r²SCAN + SOC gives holes in the valence band of Ca5Si3 (calcium silicide) (I4/mcm) (remark: The undoped crystal's own electrons and holes change the coefficient by 10 μV/K or more up to 10²¹ per cm³ at 300 K, up to 10²¹ at 600 K and up to 10²¹ at 900 K, and the second set's often at heavier doping and lower temperature too. Those values, of which some even have their sign reversed, hang on the overlap, and on giving electrons and holes the same relaxation time. r2SCAN can close a real gap. HSE06 gives these bands no gap) a peak thermoelectric power factor per relaxation time at 300 K of 5.9 ×10¹⁰ W/(m K² s), a peak thermoelectric power factor per relaxation time at 600 K of 4.3 ×10¹⁰ W/(m K² s) and a peak thermoelectric power factor per relaxation time at 900 K of 0.98 ×10¹⁰ W/(m K² s).
HSE06 + SOC predicts that holes in the valence band of KSn(SO4)F (P-1) has a peak thermoelectric power factor per relaxation time at 300 K of 5.8 ×10¹⁰ W/(m K² s), a peak thermoelectric power factor per relaxation time at 600 K of 15 ×10¹⁰ W/(m K² s) and a peak thermoelectric power factor per relaxation time at 900 K of 22 ×10¹⁰ W/(m K² s).
HSE06 + SOC gives electron carriers in K2Li(NH2)3 (P42/m) a peak thermoelectric power factor per relaxation time at 300 K of 3.0 ×10¹⁰ W/(m K² s), a peak thermoelectric power factor per relaxation time at 600 K of 8.4 ×10¹⁰ W/(m K² s) and a peak thermoelectric power factor per relaxation time at 900 K of 15 ×10¹⁰ W/(m K² s).
HSE06 + SOC gives electrons in BiScSe3 (R3m) a peak thermoelectric power factor per relaxation time at 300 K of 2.4 ×10¹⁰ W/(m K² s), a peak thermoelectric power factor per relaxation time at 600 K of 7.4 ×10¹⁰ W/(m K² s) and a peak thermoelectric power factor per relaxation time at 900 K of 12 ×10¹⁰ W/(m K² s).